Simulation summary

With HSE06 hybrid DFT, we obtain for fluorine incorporated on the sulfur sublattice (FS) in HgAg2GeTe2S2 (C2) a transition level ε(+1/0) measured from the VBM of 0.86 eV and a transition level ε(+1/0) measured down from the CBM of 0.00 eV. Calculations on interstitial Se in MgZnSe2 (Pmn21) with r2SCAN+rVV10 with HSE06 band edges yield a transition level ε(+1/0) measured from the VBM of 0.53 eV, a transition level ε(+1/0) measured down from the CBM of 2.48 eV, a transition level ε(0/−2) measured from the VBM of 2.72 eV and a transition level ε(0/−2) measured down from the CBM of 0.29 eV. Calculations on hydrogen at an interstitial site (H_i) in MoWTe2Se2 (P-6m2) with HSE06 hybrid DFT yield a transition level ε(+1/0) measured from the VBM of 1.02 eV and a transition level ε(+1/0) measured down from the CBM of 0.03 eV. Calculations on Pr on Cu's site in kesterite Cu2ZnSnSe4 (I-4) (site 2a at 0 0 0) with r2SCAN with HSE06 band edges (remark: further charges may be stable; 4f levels left out) yield a transition level ε(+2/+1) measured from the VBM of 0.76 eV, a transition level ε(+2/+1) measured down from the CBM of 0.02 eV, a transition level ε(+1/0) measured from the VBM of 0.77 eV and a transition level ε(+1/0) measured down from the CBM of 0.01 eV. With r2SCAN with HSE06 band edges, we obtain for a nitrogen interstitial (N_i) in ZnMg2N2 (I4/mmm) a transition level ε(+1/0) measured from the VBM of 0.73 eV and a transition level ε(+1/0) measured down from the CBM of 0.60 eV. With DD-RSH-CAM, we obtain for interstitial Pr in PrOBr (P4/nmm) (remark: 4f levels left out) a transition level ε(0/−1) measured from the VBM of 5.33 eV and a transition level ε(0/−1) measured down from the CBM of 1.09 eV. With DD-RSH-CAM, we obtain for lead incorporated on the bismuth sublattice (PbBi) in Bi2Se3O9 (P2_1/c) (site 4e at 0.33 0.13 0.69) a transition level ε(+1/−1) measured from the VBM of 1.77 eV and a transition level ε(+1/−1) measured down from the CBM of 4.09 eV. With HSE06 hybrid DFT, we obtain for F on O's site in Sr3B6O11F2 (P21) (site 2a at 0.31 0.02 0.69) a transition level ε(+1/−1) measured from the VBM of 5.11 eV and a transition level ε(+1/−1) measured down from the CBM of 2.13 eV.